DFT-PBEsol run on Cu3Au3In2 (space group No. 47) finished: unit cell volume = 126.6 Å³, number of formula units Z = 1, volume per atom = 15.82 Å³
DFT-r2SCAN run on ScVCoB6 (space group No. 51) finished: unit cell volume (Z = 2) = 148.9 Å³
PET-MAD-S 1.6 (machine-learned potential) run on Mg8Si3Ge (space group No. 221) finished: conventional cell volume = 254.5 Å³, number of formula units Z = 1
WC run on K2TaNbO6 (space group Imm2) finished: cell volume V = 254.7 Å³, number of formula units Z = 2
DFT-r2SCAN run on ScNb2O6 (space group No. 14) finished: volume of the conventional unit cell (18 atoms) = 213.7 Å³
DFT-r2SCAN run on BaIrIn4 (space group No. 51) finished: unit cell volume = 307.4 Å³, number of formula units Z = 2
r2SCAN+rVV10 run on Au2SbAsTe2 (space group No. 4) finished: unit cell volume (Z = 2) = 327.4 Å³
CHGNet 0.3.0 (machine-learned potential) run on Sc2In2Al3N7 (space group No. 160) finished: volume of the unit cell (hexagonal axes) = 446.2 Å³, number of formula units Z = 3
PET-MAD-S 1.6 (machine-learned potential) run on Y3InN (space group No. 221) finished: volume of the unit cell = 112.6 Å³, number of atoms in the cell = 5, volume per atom = 22.52 Å³
r2SCAN+rVV10 run on NaRuP3 (space group No. 198) finished: unit cell volume = 360.8 Å³, number of formula units Z = 4
DFT-r2SCAN run on TaAlB (space group No. 63) finished: volume of the unit cell (12 atoms) = 149.3 Å³, volume per atom = 12.44 Å³
optB86b-vdW run on Hf2RhAu3 (space group No. 99) finished: unit cell volume = 106.1 Å³, number of atoms in the cell = 6
DFT-PBEsol run on Na4Fe2ZnCdAs4 (space group No. 121) (remark: not the ground state) finished: volume of the unit cell = 472.8 Å³, number of atoms in the cell = 24, volume per atom = 19.70 Å³
r2SCAN+rVV10 run on SrGaH5 (space group No. 62) finished: unit cell volume = 344.7 Å³, number of formula units Z = 4
DFT-HSE06 run on Ta2Co3Ni (space group R-3m) finished: unit cell volume (hexagonal axes, Z = 3) = 222.9 Å³
PBEsol+D3(BJ) run on InGa2As2Sb (space group P3m1) finished: unit cell volume = 154.6 Å³, number of formula units Z = 1
vdW-DF-cx run on GeO (space group No. 198) finished: volume of the unit cell (Z = 4) = 115.7 Å³
DFT-r2SCAN run on Na4PbGe2S6 (space group No. 5) finished: unit cell volume = 594.9 Å³, number of formula units Z = 2, volume per atom = 22.88 Å³
DFT-PBEsol run on HfIr2Si2 (space group No. 139) finished: unit-cell volume = 151.8 Å³, number of atoms in the cell = 10, volume per atom = 15.18 Å³
r2SCAN+D3(BJ) run on SnGe3P4 (space group No. 12) finished: unit cell volume = 731.2 Å³, number of formula units Z = 4, volume per atom = 22.85 Å³
r2SCAN+U run on cubic K2MnF6 finished: conventional cell volume (36 atoms) = 536.0 Å³
DFT (LDA) run on Ni6InSb (space group No. 187) finished: unit cell volume (8 atoms) = 96.54 Å³, volume per atom = 12.07 Å³
DFT-PBE run on SiGe7 (space group No. 215) finished: volume of the conventional unit cell = 186.6 Å³, number of atoms in the cell = 8
r2SCAN+D3(BJ) run on GaAlTeS (space group No. 156) finished: unit cell volume = 103.7 Å³, number of formula units Z = 1